r2SCAN predicts that the 99Ru Mössbauer spectrum of Ru<sub>2</sub>Ir intermetallic (space group Cm) has a site-averaged isomer shift δ<sub>IS</sub> (rel. to Ru metal) of -0.06 mm/s.
r²SCAN+DMFT at 600 K with a fixed double counting, paramagnetic gives Fe<sub>17</sub>Ni<sub>12</sub> intermetallic (space group I-43m) a gap in the paramagnetic DMFT spectral function of 0.0 eV, a maximum root-mean-square z component of the instantaneous local moment in DMFT of 2.73 Bohr magnetons and a largest long-lived local moment of the paramagnet along a single axis from dynamical mean-field theory of 2.46 Bohr magnetons.
optB88-vdW gives AgCuIn2Te4 (space group I-42m) (-1% biaxial strain in the (001) plane) a calculated VBM–CBM gap of 0.00 eV.
r2SCAN gives a neutral Co vacancy in TaCo2B (space group P21/c) (site 4e at 0.28 0.56 0.85, Co-rich) an unrelaxed defect formation energy of 2.30 eV and a change in total magnetic moment of 1 Bohr magnetons.
r²SCAN+rVV10 gives Nb<sub>3</sub>Al<sub>2</sub>C(100) (P4<sub>1</sub>32) with a NbIr(100) (P4/mmm) overlayer a W<sub>sep</sub> of 4.93 J m-2, a shortest distance across the interface of 2.01 angstrom and a contact potential difference Φ(film) − Φ(substrate) of 0.55 eV.
r2SCAN gives GdAmV2O8 (space group I-4m2) a Gd 5d electron count per atom (filled states) of 1.1, a gadolinium 5d band centre (filled states only, valence band top at zero) of -4.63 eV, a Gd 4f electron count per atom (filled states) of 7.1, a gadolinium 4f band centre (filled states only, valence band top at zero) of -4.11 eV, an Am 6d electron count per atom (filled states) of 1.1 and an americium 6d band centre (filled states only, valence band top at zero) of -4.70 eV.
r²SCAN+rVV10 predicts that 1L h-BN supported on Ti(10-10) has an unrelaxed W<sub>sep</sub> of 1.635 J m-2, a vertical separation d<sub>z</sub> at the interface of 2.169 angstrom, a work function Φ of the contact of 3.939 eV and a vacuum level shift on adding the 2D layer of -0.810 eV.
HSE06 predicts that the magnesium cadmium zinc selenide MgCd<sub>2</sub>ZnSe<sub>4</sub> (space group I-4) has a calculated E<sub>g</sub> (direct) of 2.18 eV.
r²SCAN+rVV10 with HSE06 band edges gives the La<sub>2</sub>Zr<sub>2</sub>O<sub>7</sub>(110) (Fd-3m)/YAlO<sub>3</sub>(001) (Pnma) interface a band offset VBM(film) − VBM(substrate) of 0.827 eV and a band offset CBM(film) − CBM(substrate) of -0.982 eV.
PBEsol predicts that CoPS (space group P2<sub>1</sub>3) has a ν (Hill average) of 0.190, a longitudinal wave speed c<sub>L</sub> in a polycrystal of 8.263 km/s, a polycrystalline transverse sound velocity of 5.112 km/s and an elastic-constant Debye temperature T<sub>D</sub> of 719.4 K.
r²SCAN+rVV10 predicts that ZnCr<sub>2</sub>O<sub>4</sub>(110) (Fd-3m) with a NbN(10-10) (P-6m2) overlayer, fit 3 (remark: this method failed a lab check: work of separation) has a W<sub>sep</sub> of 1.20 J m-2.
r2SCAN predicts that the calcium cadmium hydride Ca<sub>2</sub>CdH<sub>6</sub> (space group Fm-3m) has a volume of 11.2 A^3/atom.